First-principles data

With r2SCAN+rVV10, we obtain for 3R-zirconium dichloride a hole mass (in the ab plane) of 0.47 m_e. With rVV10, we obtain for hcp argon in P63/mmc, No. 194 (under 4 GPa pressure) (remark: doubtful: two programs disagree under rVV10) a lowest optical phonon at the zone centre (negative if imaginary) of 57.96 cm⁻¹. Calculations on K4H3Br in P-3m1 with r2SCAN+rVV10 yield an electron density of states mass of 0.62 m_e, an effective density of conduction states at 300 K of 1.2e+19 per cm³, a distance to the next conduction band of 0.68 eV, a hole mass of 7.8 m_e, a hole density of states mass of 9.0 m_e and an effective density of valence states at 300 K of 6.7e+20 per cm³. Calculations on substitutional F on the S site (F_S) in wurtzite-stannite HgCu2GeS4 in Pmn21, No. 31 (4b (0.23 0.84 0.14), allowed μi giving the lowest defect E_form) with r2SCAN with HSE06 band edges yield a formation energy with Fermi level in mid gap of 0.96 eV. Calculations on In2LaCa in Fm-3m, No. 225 with DFT (r2SCAN) yield an absorption of a small sphere in water (400 to 700 nm) of 19 μm²/μm³ and an absorption of a small sphere in water (700 to 1350 nm) of 5.8 μm²/μm³. With DFT (r2SCAN), we obtain for Ca2Ni4IrGe3 in P-4m2 (remark: metallic, and in good metals electrons carry most of the heat) a bulk over shear modulus of 3.25, a longitudinal sound speed of 4.75 km/s, a transverse sound speed of 2.22 km/s, a mean sound speed of 2.50 km/s, a Debye temperature of 295 K and a minimum lattice thermal conductivity of 0.81 W/(m K). Calculations on AgRbTe in P63/mmc, No. 194 with r2SCAN+rVV10 shifted to the HSE06 gap yield a calculated onset above band gap of 0.02 eV, an onset of direct absorption at 10 per μm of 2.15 eV, a direct absorption at 589 nm of 8.5 per μm and an efficiency of an ideal solar cell 0.5 μm thick by direct absorption of 32.3 %. Calculations on Ni2CaF6 in P-31m, No. 162 with hybrid DFT (HSE06) yield a sizes of the largest moments within atomic spheres (Ni) of 1.76 μB.